DFT results

crystal; space group; system; theory; remark; result
amorphous germanium-arsenic-selenium-sulfur (19 at.% Ge, 17 at.% As, 31 at.% Se and 33 at.% S); -; -; DFT (r2SCAN); a learned potential made the glass; low-frequency dielectric constant 8.181
cubic Fr4H3F; No. 221; -; r2SCAN+rVV10; -; average electron effective mass 0.38 m_0
tetragonal Pt2RhNi3; No. 123; -; DFT (r2SCAN); -; "Ni 3d partial density of states at the Fermi level per eV per Ni atom 1.08; Rh 4d partial density of states at the Fermi level per eV per Rh atom 0.81; Pt 5d partial density of states at the Fermi level per eV per Pt atom 0.51"
trigonal Zn2SrAs2(0001); No. 164; terminated by Zn over As, from the bulk band edges; DFT (r2SCAN); -; CBM depth below vacuum 3.9 eV
monoclinic InCdAgS3; No. 8; -; r2SCAN+rVV10; -; "hole effective mass along the b axis 0.32 m_0; hole effective mass along the c axis 1.9 m_0; hole effective mass perpendicular to the bc plane 36 m_0"
Y3Ir2; R-3c; -; DFT (r2SCAN); -; "electron occupation of the 4d subshell per yttrium atom 1.9; centroid of the occupied Y 4d PDOS (EF = 0) -2.27 eV; electron occupation of the 5d subshell per iridium atom 8.2; centroid of the occupied Ir 5d PDOS (EF = 0) -2.47 eV"
RaThN2; P63/mmc; -; DFT (r2SCAN); -; "me* (DOS) 0.95 m_0; effective density of states in the conduction band at 300 K 2.3e+19 cm^-3; energy distance from the lowest conduction band to the next 0.97 eV; mh* 0.82 m_0; m*_DOS,h 1.2 m_0; effective valence band density of states (300 K) 3.5e+19 cm^-3"
monoclinic potassium orthomolybdate(20-1); No. 12; -; DFT (r2SCAN); -; surface energy γ 0.2 J/m²
monoclinic Cu2Na3RbP2; No. 6; -; DFT (r2SCAN); -; average electron effective mass 0.27 m_0
YPd5Sn; P4/mmm; -; PET-OMAD-S (machine-learned potential); -; wavenumber of the lowest-lying optical phonon at the Brillouin zone centre (negative if imaginary) 94.33 1/cm
monoclinic CaGe4O9; No. 5; free carriers (electrons); r2SCAN + spin-orbit coupling; -; "Seebeck coefficient at 300 K and a carrier concentration of 1e+18 cm⁻³ -364 μV K⁻¹; Seebeck coefficient at 300 K and a carrier concentration of 1e+19 cm⁻³ -178 μV K⁻¹; Seebeck coefficient at 300 K and a carrier concentration of 1e+20 cm⁻³ -52 μV K⁻¹"
cubic cadmium hexafluorozirconate; No. 225; external pressure of 16 GPa; HSE06+BSE; -; "lowest direct exciton binding energy 2.257 eV; lowest bright exciton energy 6.373 eV; index of refraction n at a wavelength of 589 nm accounting for electron-hole attraction 1.514"
Hf3ZnAl3; C2/m; -; DFT (r2SCAN); -; ρλ along the worst axis 32.1 ×10⁻¹⁶ Ω m²
trigonal GaCdCrF6; No. 149; -; DFT (r2SCAN); -; atomic volume 16 Å3/atom
orthorhombic Be4LiP3; No. 63; temperature: 300; Boltzmann equation in r2SCAN; -; "average κL at 300 K (BTE, r2SCAN) 12.20 W m-1 K-1; r2SCAN phonon thermal conductivity κph in the direction of poorest heat conduction at 300 K 9.10 W m-1 K-1; ratio of the largest to the smallest principal lattice thermal conductivity at 300 K calculated with r2SCAN 1.91; mode-averaged phonon linewidth normalized by frequency at 300 K with the r2SCAN meta-GGA 1.5 %; wave-like tunneling fraction of the lattice thermal conductivity at 300 K from the Boltzmann transport equation with r2SCAN 3.57 %"
monoclinic TiZrSe4; No. 10; -; MACE-MPA-0 (machine-learned potential); doubtful: it includes the strain energy of another functional's geometry; enthalpy of formation -1.2 eV/atom
rhombohedral Cu3MoTi3; No. 160; external pressure of 4.5 GPa; EAM (force field); -; atomic volume 15 Å3/atom
Be2C; Fm-3m; interstitial H, in the growth that favours it most; r2SCAN with HSE06 band edges; -; formation energy ΔEf with the Fermi level at the center of the bandgap 3.12 eV
RuSe2; C2/m; sheet, 2 layers; PBEsol+DMFT; -; "largest paramagnetic-state d-shell local moment at long times 0.028 μ_B; largest equal-time local magnetic moment of any d shell 1.488 μ_B"
rock-salt NbC; Fm-3m; Na substituting for Nb, 1 in 16; DFT (LDA); doubtful: it includes the strain energy of another functional's geometry; substitution energy E_sub 4.3 eV
C14H13Cl2NO3; P-1; -; r2SCAN+rVV10; -; "electron occupation of the 2p subshell per nitrogen atom 3.2; VBM-referenced center of mass of the occupied N 2p partial DOS -3.65 eV; electron occupation of the 3p subshell per chlorine atom 5.1; VBM-referenced center of mass of the occupied Cl 3p partial DOS -3.71 eV"
rhombohedral barium zinc oxide; No. 166; -; DFT (r2SCAN); -; "shear modulus 12.4 GPa; Young modulus 34.5 GPa; transverse contraction ratio 0.39; theoretical density 4.39 g cm⁻³; bulk modulus −V(∂P/∂V) 50.1 GPa; universal anisotropy index A^U 4.2"
hexagonal Al4Sc3Ge2; No. 189; with the lattice vectors of Y3Al4Ge2; DFT (PBEsol); -; "ρph(300 K) in the ab plane 106.2 uOhm cm; ρc (phonon-limited, 300 K) 86.64 uOhm cm; electron-phonon coupling strength λ 0.617; electron MFP at 300 K 2.569 nm"
orthorhombic strontium hexafluorozirconate; No. 67; zirconium self-interstitial; r2SCAN with HSE06 band edges; further charges may be stable; "(+1/0) charge transition level above the VBM 7.23 eV; (+1/0) charge transition level below the CBM 1.49 eV"
MgAg2In; Fm-3m; (111) surface, ending in In over Ag and, on the other side, ending in Ag over Mg; DFT (r2SCAN); -; "mean surface excess energy per unit area 1.04 J/m²; azimuthally averaged mean surface stress (tensile > 0) 0.9 N/m"
Ce2TeF4; R-3m; -; r2SCAN+U; -; size of the spin moment per cerium atom with spin-orbit interaction included 0.94 μ_B
Ir(111) on MoB2(01−12) (rhombohedral MoB2 structure); -; -; r2SCAN+rVV10; -; "interfacial work of separation 4.06 J/m²; work of adhesion (capped at twice the metal surface energy) 4.06 J/m²; contact angle (CA) 67 deg; vertical distance across the interface 1.88 Å"
triclinic C6H12N6O10Zn; No. 2; -; r2SCAN+rVV10; -; "elastic stiffness constant C44 18.9 GPa; elastic stiffness constant C55 21.1 GPa; elastic stiffness constant C66 12.0 GPa; elastic stiffness constant C14 -1.3 GPa; elastic stiffness constant C15 9.1 GPa; elastic stiffness constant C16 -1.3 GPa"
triclinic C10H9Cl2HgN3; No. 2; -; r2SCAN+rVV10; -; "elastic stiffness constant C45 -0.5 GPa; elastic stiffness constant C46 -2.2 GPa; elastic stiffness constant C56 2.0 GPa"
rhombohedral BiLaCaTe; No. 160; -; r2SCAN+rVV10; -; "hydrostatic pressure coefficient of the energy gap -64.7 meV/GPa; calculated bandgap volume deformation potential αV 2.85 eV; calculated direct band gap deformation potential ∂Eg,dir/∂ln V 2.04 eV; bulk modulus −V(∂P/∂V) 44.1 GPa"
monoclinic Zr3Pb2Se8; No. 12; -; r2SCAN+rVV10; -; "average net Bader charge per Pb atom 1.06 e; average net Bader charge per Zr atom 2.05 e; average net Bader charge per Se atom -1.03 e"
cubic TaAg3S4; No. 215; hydrogen at an interstitial site; hybrid DFT (HSE06); -; "(+1/-1) charge transition level above the VBM 1.54 eV; (+1/-1) charge transition level below the CBM 1.24 eV"